Simulation summary

* RuSn (space group P213), temperature: 300: Boltzmann equation in the hybrid HSE06 average κ_L at 300 K (HSE06, BTE) 7.41 W/(m K), lattice thermal conductivity along the least conductive direction at 300 K (BTE, HSE06) 7.41 W/(m K), ratio of maximum to minimum directional lattice thermal conductivity at 300 K from the Boltzmann transport equation with HSE06 1.00, HSE06 mean relative line width of the phonon modes at 300 K from the Peierls-Boltzmann equation 0.70 %, fractional contribution of the wave-like channel to κ_ph at T = 300 K (BTE, HSE06 force constants) 2.00 %
* AgZn2InS4 (space group I-4), temperature: 300, grain: 20: Boltzmann equation in the hybrid HSE06 average κ_L at 300 K (HSE06, BTE) 5.12 W/(m K), lattice thermal conductivity along the least conductive direction at 300 K (BTE, HSE06) 4.95 W/(m K), ratio of maximum to minimum directional lattice thermal conductivity at 300 K from the Boltzmann transport equation with HSE06 1.05, HSE06 mean relative line width of the phonon modes at 300 K from the Peierls-Boltzmann equation 1.48 %, fractional contribution of the wave-like channel to κ_ph at T = 300 K (BTE, HSE06 force constants) 1.78 %, orientation-averaged phonon thermal conductivity at 300 K for a crystallite size of 20 nm, calculated with the HSE06 hybrid functional 1.33 W/(m K)
* Ga4GeSb2Te (space group I-42m), temperature: 300: Boltzmann equation in the hybrid HSE06 average κ_L at 300 K (HSE06, BTE) 13.02 W/(m K), lattice thermal conductivity along the least conductive direction at 300 K (BTE, HSE06) 12.04 W/(m K), ratio of maximum to minimum directional lattice thermal conductivity at 300 K from the Boltzmann transport equation with HSE06 1.12, HSE06 mean relative line width of the phonon modes at 300 K from the Peierls-Boltzmann equation 0.73 %, fractional contribution of the wave-like channel to κ_ph at T = 300 K (BTE, HSE06 force constants) 0.69 %